Simulation summary

La4N2S3 (#58), calculated at 300 K by DFT-r2SCAN -> lattice thermal conductivity 3.5 W/(m K), isotopically pure lattice thermal conductivity 3.5 W/(m K), lattice thermal conductivity in 100 nm grains 2.6 W/(m K), lattice thermal diffusivity 2.3 mm²/s, isochoric heat capacity 1.56 MJ/(m³ K), heat capacity weighted anharmonic linewidth percent of frequency 2.1
Dy2B4C (#71) by DFT-r2SCAN -> resistivity times mean free path along worst axis 22.6 ×10⁻¹⁶ Ω m²
Tb2Au2In (#127) by DFT-r2SCAN -> bulk modulus 90 GPa
K2Mn3V2O8(CO3) (P63/m) by r²SCAN+U -> mean phonon frequency (K) 130 cm-1, mean phonon frequency (Mn) 190 cm-1, mean phonon frequency (V) 416 cm-1, mean phonon frequency (C) 1003 cm-1, mean phonon frequency (O) 436 cm-1
P42/m PdS(100) on P-4m2 InGaSb2(100) [zincblende (110)] by r²SCAN+rVV10 -> work of separation 1.13 J/m², shortest distance across 2.45 Å, interface dipole 0.72 eV
Sr2PbO4 (#55) by a photodiode's simulation (drift-diffusion, with HSE06's gap and AMSET on r²SCAN's bands) -> photodiode bandwidth 8.01 GHz, bandwidth-efficiency product 8.01 GHz, saturation current density 829.3 A/cm², quantum efficiency at 266 nm 100 %
Rh4GaSb (#63) by DFT-r2SCAN -> mean Bader charge (Rh) -0.33 e, mean Bader charge (Ga) 0.68 e, mean Bader charge (Sb) 0.66 e
WFeSi2 (P-6m2) by DFT-r2SCAN -> density 9.19 g/cm³, energy above competing phases 253 meV/atom, cohesive energy 5.52 eV/atom, states at Fermi level 0.27 per eV per atom
CoPb2 (#140), in the CoSn2 lattice by DFT-PBEsol (remark: without LO-TO splitting) -> highest zone-center phonon frequency 233 cm-1
Cr5S8 (#12), Se atom occupying a S lattice site (Se_S) (site 2 of 3), 1-in-16 replacement by DFT (LDA) (remark: not the ground state) -> density of states within about 0.4 eV of the Fermi level 0.430 states/eV per atom, spin polarisation near the Fermi level 90.70 %, net spin moment of the cell 27.99 μB, largest spin moment on one atom 3.270 μB
Tl2CdSiTe4 (I-42m) by r²SCAN+rVV10 -> electrons per atom (filled shells, Tl 6s) 1.9, band centre from the valence band top (filled shells, Tl 6s) -4.86 eV, electrons per atom (filled shells, Tl 6p) 1.2, electrons per atom (filled shells, Cd 4d) 10, band centre from the valence band top (filled shells, Cd 4d) -8.55 eV, electrons per atom (filled shells, Si 3p) 2.5
SbAsSe3 (#11) by r²SCAN+rVV10 (remark: has imaginary modes) -> most imaginary phonon frequency -45 cm-1, highest phonon frequency 257 cm-1, highest longitudinal phonon frequency at gamma 257 cm-1